{"compound": "Zr₂ON₂", "space_group": "P1, no. 1", "method": "DFT-r2SCAN", "shear modulus [GPa]": 98.7, "elastic modulus [GPa]": 256, "Poisson's ratio σ": 0.30, "ρ [g/cm³]": 5.76, "bulk modulus B [GPa]": 212, "A^U": 0.02}
{"compound": "Br", "space_group": "Cmce", "method": "r2SCAN+rVV10", "shear modulus [GPa]": 9.3, "elastic modulus [GPa]": 23.2, "Poisson's ratio σ": 0.24, "ρ [g/cm³]": 4.35, "bulk modulus B [GPa]": 13.5, "A^U": 3.9, "expt.": "density = 4.2 g/cm³ (orthorhombic, 0 K), bulk modulus = 12.2 GPa (solid)"}
{"compound": "Ba₄LaIn₅", "space_group": "P4/mmm, no. 123", "method": "DFT-r2SCAN", "shear modulus [GPa]": 15.7, "elastic modulus [GPa]": 39.7, "Poisson's ratio σ": 0.26, "ρ [g/cm³]": 5.63, "bulk modulus B [GPa]": 27.7, "A^U": 1.8}
{"compound": "YNi₄Cd", "space_group": "F4̄3m, no. 216", "method": "DFT-r2SCAN", "shear modulus [GPa]": 67.2, "elastic modulus [GPa]": 175, "Poisson's ratio σ": 0.30, "ρ [g/cm³]": 8.56, "bulk modulus B [GPa]": 145, "A^U": 0.10}